DFT results

Task: estimate the r²SCAN result for A15 V<sub>3</sub>Ir.
Answer: calculated energy gap 0.00 eV
In experiments on it, the band gap is 0 eV (A15, a metal, no gap).